DFT results

We ran PBEsol+SOC on tetragonal Hg₂CdSeTe₂ in #119 and found that its lowest zone-center optical phonon frequency (negative if imaginary) is 23.93 1/cm.

When rhombohedral ordered Zn₀.₂Cd₀.₈S₀.₄Se₀.₆ in #160 is calculated with PET-OMAD-S (machine-learned potential), the lowest zone-center optical phonon frequency (negative if imaginary) is 25.13 1/cm.

We ran MACE-MPA-0 (machine-learned potential) on rock-salt ScSe (-2% biaxial strain in the (001) plane) and found that its lowest zone-center optical phonon frequency (negative if imaginary) is 190.4 1/cm.

We ran PBEsol on trigonal ordered GaP₀.₅As₀.₂₅Sb₀.₂₅ in #156 and found that its lowest zone-center optical phonon frequency (negative if imaginary) is 40.26 1/cm.

We ran HSE12 on trigonal AlGa₂Ni₂ in #164 and found that its lowest zone-center optical phonon frequency (negative if imaginary) is 158.6 1/cm.

We ran PET-OMat-S (machine-learned potential) on rhombohedral Al₄NiCaGe₂ in #166 and found that its lowest zone-center optical phonon frequency (negative if imaginary) is 83.82 1/cm.

When orthorhombic CuSr₂Si in #38 is calculated with MACE-MPA-0 (machine-learned potential), the lowest zone-center optical phonon frequency (negative if imaginary) is 78.35 1/cm.

We ran PBEsol on tetragonal Al₃Fe₄Si in #123 and found that its lowest zone-center optical phonon frequency (negative if imaginary) is 139.3 1/cm.

When orthorhombic Ag₂SiS₃ in #36 is calculated with PET-OMat-S (machine-learned potential), the lowest zone-center optical phonon frequency (negative if imaginary) is 31.68 1/cm.

When tetragonal GaZnMg in #107 is calculated with WC, the lowest zone-center optical phonon frequency (negative if imaginary) is 132.8 1/cm.

We ran PET-OMat-S (machine-learned potential) on orthorhombic MgHgBeSe₃ in #44 and found that its lowest zone-center optical phonon frequency (negative if imaginary) is 29.78 1/cm.

We ran PBEsol on tetragonal Sr₄GeTe₅ in #139 and found that its lowest zone-center optical phonon frequency (negative if imaginary) is -119.1 1/cm.

When hexagonal CuAl in #191 is calculated with PBEsol, the lowest zone-center optical phonon frequency (negative if imaginary) is 72.46 1/cm.

When monoclinic Bi₂MgO₆ in #12 is calculated with HSE06, the lowest zone-center optical phonon frequency (negative if imaginary) is -149.4 1/cm.

We ran r²SCAN on Mg3Y6Al2In in Immm (+1.5% shear strain between [010] and [001]) and found that its lowest zone-center optical phonon frequency (negative if imaginary) is 51.07 1/cm.

When tetragonal Au₂HfSr in #123 is calculated with HISS, the lowest zone-center optical phonon frequency (negative if imaginary) is 68.41 1/cm.

When tetragonal Cu₂RhSc in #123 is calculated with HSE06, the lowest zone-center optical phonon frequency (negative if imaginary) is 149.1 1/cm.

We ran PET-OMat-S (machine-learned potential) on K2NiF4-type Ca2SiO4 in I4/mmm (-1% biaxial strain in the (100) plane) and found that its lowest zone-center optical phonon frequency (negative if imaginary) is 194.3 1/cm.

We ran r²SCAN on hexagonal AuScO₂ in #194 and found that its lowest zone-center optical phonon frequency (negative if imaginary) is 45.72 1/cm, its average high-frequency dielectric constant is 6.613 and its orientationally averaged refractive index in the long-wavelength limit is 2.571.

We ran PBEsol on orthorhombic ordered ZnSe₀.₅Te₀.₅ in #25 and found that its lowest zone-center optical phonon frequency (negative if imaginary) is 39.13 1/cm, its direction-averaged lattice contribution to the thermal conductivity at room temperature is 9.622 W/(m·K) and its isotopically pure lattice thermal conductivity κ_pure at room temperature, averaged over x, y and z is 9.934 W/(m·K).

We ran LDA on CaSnCl4 in C2/m (on the lattice of CaSnBr4) and found that its lowest zone-center optical phonon frequency (negative if imaginary) is 37.39 1/cm.

When orthorhombic ordered Ba₀.₅Ca₀.₅Mg₂Bi₂ in #67 is calculated with PET-MAD-S 1.6 (machine-learned potential), the lowest zone-center optical phonon frequency (negative if imaginary) is 17.29 1/cm.

When BiPTe2S in P2/m is calculated with LDA, the lowest zone-center optical phonon frequency (negative if imaginary) is -86.26 1/cm.

We ran PBEsol on orthorhombic WAlN₃ in #40 and found that its lowest zone-center optical phonon frequency (negative if imaginary) is 55.67 1/cm, its average high-frequency dielectric constant is 6.233 and its orientationally averaged refractive index in the long-wavelength limit is 2.497.

We ran PBEsol on ZnZrF6 in R-3 and found that its lowest zone-center optical phonon frequency (negative if imaginary) is 15.53 1/cm, its average high-frequency dielectric constant is 2.233, its orientationally averaged refractive index in the long-wavelength limit is 1.494 and its birefringence (ne − no) is 0.001.

We ran r²SCAN on tetragonal TlNi₆Ta in #123 and found that its lowest zone-center optical phonon frequency (negative if imaginary) is 90.10 1/cm.

When orthorhombic ordered GaP₀.₂₅As₀.₂₅Sb₀.₅ in #38 is calculated with PET-OMAD-S (machine-learned potential), the lowest zone-center optical phonon frequency (negative if imaginary) is 48.17 1/cm, the direction-averaged lattice contribution to the thermal conductivity at room temperature is 17.97 W/(m·K) and the isotopically pure lattice thermal conductivity κ_pure at room temperature, averaged over x, y and z is 18.29 W/(m·K).

We ran vdW-DF-cx on Sc2RuNi in P4/mmm and found that its lowest zone-center optical phonon frequency (negative if imaginary) is 153.8 1/cm.

We ran PBEsol on monoclinic CoY₂Ge₃ in #8 and found that its lowest zone-center optical phonon frequency (negative if imaginary) is 93.49 1/cm, its electron-phonon mass enhancement parameter λ is 0.539 and its electron mean free path at room temperature is 2.937 nm.

We ran PBEsol on rhombohedral BaAs₂B₂O₇ in #155 and found that its lowest zone-center optical phonon frequency (negative if imaginary) is 76.01 1/cm, its average high-frequency dielectric constant is 3.688, its orientationally averaged refractive index in the long-wavelength limit is 1.920 and its birefringence (ne − no) is -0.136.

When CsInBr2 in R-3m (+2.25% biaxial strain in the (0001) plane, other dimensions held) is calculated with PBEsol, the lowest zone-center optical phonon frequency (negative if imaginary) is 22.26 1/cm, the average high-frequency dielectric constant is 3.672, the orientationally averaged refractive index in the long-wavelength limit is 1.916 and the birefringence (ne − no) is -0.104.

We ran PBEsol on rhombohedral ordered In₀.₂₅Ga₀.₇₅P₀.₅As₀.₅ in #160 and found that its lowest zone-center optical phonon frequency (negative if imaginary) is 41.11 1/cm.